DFT results

* tetragonal Pb3Fr4F10 (space group I4/mmm): DFT (r2SCAN) distance to the convex hull 1 meV atom⁻¹, mass density 6.93 g cm⁻³, E_form (SOC) -2.622 eV per atom
* cubic InLaF6 (space group Fm-3m), La_In[0], 32-atom cell, from the pure elements: r2SCAN+D3(BJ) defect formation energy -4.61 eV
* Nb2V3Zn (space group Amm2): PET-OMAD-S (machine-learned potential) Hill-averaged shear modulus GH 33.62 GPa, modulus of elasticity (Hill average) 94.04 GPa, frequency of the highest optical mode at Γ in the computed cell 265.6 cm-1, energy of mixing ΔE_mix (reference states: V5Zn and Nb5Zn, both in space group Cmmm) 34.64 meV atom⁻¹, Poisson's ratio from the Hill-averaged bulk and shear moduli 0.399, isotropic aggregate VP 5.114 km/s
* rhombohedral BiRbCl6 (space group R-3m): DFT (PBEsol) (remark: doubtful) directionally averaged hole effective mass (harmonic mean) 1.675 mₑ
* Ba3Lu4O9 (space group R32), O vacancy, site 9d at 0.55 0 0: r2SCAN with HSE06 band edges (remark: further charges may be stable; The perfect crystal gains by a distortion that a defect or a carrier set off in another calculation, so it is probably unstable at 0 K, and these numbers are for the undistorted form; From another starting structure this defect rearranged the whole cell, so a lower form exists, its energies are upper limits, and its levels may be wrong) ZPL for capture of a valence-band hole (initial charge state +1) 2.97 eV, lattice relaxation energy for hole capture by the +1 charge state 0.92 eV, average phonon energy for hole capture in charge state +1 41 meV, Huang–Rhys factor (lower bound) for hole capture in the +1 charge state 22.5, classical energy barrier for hole capture by multiphonon emission at charge +1 1.15 eV, emission peak energy for radiative hole capture in charge state +1 2.05 eV
* orthorhombic LiO2 (space group Cccm): DFT (r2SCAN) min. optical phonon freq. 81 cm-1
* monoclinic NiLuF6 (space group C2/m): r2SCAN+U VB1–VB2 splitting in the spin channel of the VBM 0.77 eV, ΔE to VB top of opposite spin 0.81 eV
* monoclinic Co2FeIr6Zr3 (space group C2/m): DFT (PBEsol) (remark: not the ground state) net magnetic moment μ 0.18 Bohr magnetons per atom
* triclinic Mn3Cr2SnP6O24 (space group P1): r2SCAN+U bulk modulus B0 141 GPa
* BaSrAl4O8 (space group Imm2): DFT (r2SCAN) electron Fröhlich parameter αe 2.91, polaron binding energy for electrons 146 meV, polaron mass for electrons 0.78 mₑ, hole–LO-phonon Fröhlich coupling αh 11.3, average ħω_LO 48 meV
* tetragonal Li2NaKSe2 (space group P4mm): PET-MAD-S 1.6 (machine-learned potential) bulk modulus B0 26 GPa
* monoclinic SnHfS2Te2 (space group Cm), Se_Te (site 3 of 3), 1 in 12: DFT (r2SCAN) a 13.95 Å, cell length b 7.435 Å, unit-cell parameter c 7.962 Å, average nearest-neighbor distance at the 3-coordinate dopant site 2.756 Å, ΔV/V (per-atom volumes) -0.758 %
* CuCoSnS4 (space group Imma), at 600 K: DFT (r2SCAN) upper cut-off frequency enclosing 50% of the integrated spectral thermal conductivity κ(ω) for 100 nm grains 57 cm-1, upper cut-off frequency enclosing 90% of the integrated spectral thermal conductivity κ(ω) for 100 nm grains 171 cm-1
* NiAs-type SnIr (space group P6_3/mmc): DFT (r2SCAN) shear modulus μ 62.8 GPa, modulus of elasticity in tension 168 GPa, Poisson's ratio 0.34, mass density 13.3 g cm⁻³, bulk modulus B 171 GPa, AU 1.6
* orthorhombic In3Hf2 (space group Fdd2): DFT (r2SCAN) electron occupation of the 5d subshell per hafnium atom 3.1, centroid of the occupied Hf 5d PDOS (EF = 0) -1.77 eV, electron occupation of the 5s subshell per indium atom 1.0, centroid of the occupied In 5s PDOS (EF = 0) -6.00 eV, electron occupation of the 5p subshell per indium atom 2.2, centroid of the occupied In 5p PDOS (EF = 0) -3.27 eV
* rhombohedral AlNi (space group R-3): DFT (r2SCAN) average net Bader charge per Ni atom -1.86 e, average net Bader charge per Al atom 1.86 e
* Ag5TeO5 (space group C2/m): DFT (r2SCAN) VLT (10 nm film) 72 %, width of the hyperbolic region 0.69 eV, avg. Im ε_inter for λ from 800 to 2500 nm 2.7
* P-4m2 AlInP2(100) [zincblende (110)] on P63/mmc BN(0001): r2SCAN+rVV10 interfacial work of separation 0.28 J/m², shortest film–substrate distance 3.35 Å, interface dipole barrier 0.31 eV
* rhombohedral Pd (space group R-3m), (0001)-oriented surface, 4.5 Å film: PBEsol+DMFT largest lasting magnetic moment of any d shell in the paramagnetic regime 0.147 μB, largest instantaneous d-shell magnetic moment 0.721 μB, quasiparticle mass enhancement 1/Z 1.348
* perovskite FeYO3: DFT (PBEsol) (remark: the highest polar mode's) νTO(Γ) 526 cm-1
* amorphous La56Hf44 oxynitride with 13% N: r2SCAN+rVV10 (remark: a learned potential made the glass) average Born effective charge of Hf 4.56 e, average Born effective charge of La 4.15 e, average Born effective charge of N -3.13 e, average Born effective charge of O -2.62 e
* amorphous SiO2, Co on Si's site, mean over sites: hybrid DFT (HSE06) (remark: this method failed its lab check; a learned potential made the glass; HSE06 spreads holes too much in silica) effective U for charge state -1 2.99 eV
* triclinic C18H26N4O12Zn (space group P-1): r2SCAN+rVV10 band gap pressure coefficient 0.7 meV/GPa, calculated hydrostatic deformation potential of the gap (dE_g/dlnV) -0.01 eV, calculated direct-gap volume deformation potential aV 0.03 eV, bulk modulus B 21.5 GPa
* orthorhombic TiLa2S5 (space group Pnma), at 600 K: DFT (r2SCAN) lattice thermal conductivity κL 1.2 W/mK, kL (no isotope scattering) 1.2 W/mK, lattice thermal conductivity at a grain size of 100 nm 1.1 W/mK, lattice thermal diffusivity 0.63 mm²/s, ρc_v 1.91 MJ/(m³ K), anharmonic phonon line width in % of frequency (heat-capacity-weighted average) 4.3